Calculated properties

r2SCAN meta-GGA run on cubic intermetallic YAu2Al (Fm-3m, #225) finished: unit cell volume (Z = 4) = 312.9 Å³, volume per atom = 19.55 Å³
r2SCAN+rVV10 run on cubic GdLiCs2At6 (Fm-3m, #225) finished: conventional cell volume = 1829 Å³, number of atoms in the cell = 40
DFT (PBEsol) run on LiLaSTe (P3m1) finished: unit cell volume (4 atoms) = 114.1 Å³
DFT (PBE) run on triclinic intermetallic MnRh2In5 (P-1, #2) finished: unit cell volume = 314.7 Å³, number of formula units Z = 2, volume per atom = 19.67 Å³
TM run on rhombohedral ordered Ti0.5Hf0.5N (R-3m, #166) finished: unit cell volume (hexagonal axes) = 126.6 Å³, number of atoms in the cell = 12
MACE-MPA-0 (machine-learned potential) run on orthorhombic intermetallic ScRhGa (Pnma, #62) finished: volume of the unit cell = 208.0 Å³, number of atoms in the cell = 12, volume per atom = 17.33 Å³
PET-OMat-S (machine-learned potential) run on hexagonal barium sulfide (BaS) (P63mc, #186) finished: volume of the conventional unit cell = 319.3 Å³, number of formula units Z = 4
r2SCAN+U run on monoclinic lithium manganese vanadium oxide (Li2MnVO4) (P2/m, #10) finished: cell volume = 74.40 Å³, number of atoms in the cell = 8